Calculated properties

| Compound | Space group | Theory | Result |
|---|---|---|---|
| hexagonal CrH | - | SCAN | cell volume V (4 atoms) 30.36 Å³ |
| titanium manganese hydride TiMnH₄ | P4/mmm | r²SCAN | cell volume V (6 atoms) 41.16 Å³ |